With DFT (r2SCAN), we obtain for Ga₃Ni₁₂Cr in P4/mmm, no. 123 a DOS(E_F) of 0.67 per eV per atom.
Calculations on ZnAu₃ (R2) with DFT (r2SCAN) yield an optical dielectric constant (real part, 633 nm) of -16 and an ε″(633 nm) of 8.0.
Calculations on AlBa₃O₅ in Pnma, no. 62 with DFT (r2SCAN) yield a largest atomic magnetic moment of 0.82 Bohr magnetons, a net magnetization of 0.00 T and a FM stabilisation energy against the most favourable competing order of -1 meV per magnetic atom.
Calculations on hemusite (MoSnCu₆S₈) with SG4 yield an electron effective mass of 0.18 m_0.
Calculations on Zn₄Sr₂GeSi₃ in P4̄m2, no. 115 with DFT (r2SCAN) yield an elastic constant C11 of 115 GPa, an elastic constant C12 of 55.9 GPa, an elastic constant C13 of 36.1 GPa, an elastic constant C33 of 148 GPa, an elastic constant C44 of 35.9 GPa and an elastic constant C66 of 40.3 GPa.
Calculations on C9H13ClNO2P in P-1 with r²SCAN+rVV10 yield a bulk modulus K of 10 GPa.
Calculations on CrS2 in I-42d with r²SCAN+rVV10 yield a formation energy of -0.48 eV atom⁻¹.
Calculations on HgPd₅ in Cmmm, no. 65 (in the unit cell of Pd₅Zn) with DFT (r2SCAN) yield a wavenumber of the lowest-lying optical phonon at the Brillouin zone centre (negative if imaginary) of 112.4 1/cm.
Calculations on a V₂Hf(001) slab in I4₁22, no. 98 (outermost layer half a layer of V, subsurface Hf) with DFT (r2SCAN) yield a workfunction of 3.71 eV.
With DFT (r2SCAN), we obtain for Zn₉Zr₂Sc in R3̄m, no. 166 a bulk modulus K of 106 GPa.
With r²SCAN+rVV10, we obtain for non-crystalline Nb₁₇.₂Ti₁₁.₂Ta₁.₈O₆₉.₈ (remark: a learned potential made the glass) a mass per unit volume of 4.56 g/cm³.
With DFT (r2SCAN), we obtain for Cu in Im3̄m, no. 229 a theoretical density of 9.19 g/cm³, an E_hull (compound itself excluded from the hull) of 35 meV atom⁻¹, an energy of cohesion of 3.86 eV atom⁻¹ and an electronic DOS g(E_F) of 0.30 per eV per atom. When Cu (Fm-3m) is measured, the density is 8960 kg/m³, or 8.96 g/cm³ (at STP) and the cohesive energy is 3.5 eV per atom (approximate value).
Calculations on TiNbSn in I4/mmm with DFT (r2SCAN) yield a magnetic moment per atom of 0.00 μB per atom.
With DFT (r2SCAN), we obtain for RbMgScF6 in Imma an energy above hull (E_hull) of 21 meV atom⁻¹, an energy of cohesion of 5.17 eV atom⁻¹ and a theoretical density of 3.07 g/cm³.
With r²SCAN+rVV10, we obtain for Ag₂SiS₃ in Cc, no. 9 an elastic shear modulus of 19 GPa and an elastic modulus of 50 GPa.
Calculations on S-site F (F_S) in Zn₄SeS₃ in P4̄3m, no. 215 with r²SCAN with HSE06 band edges yield a (+/-) level relative to the valence band maximum of 2.22 eV and a (+/-) level's depth below the conduction band minimum of 0.81 eV.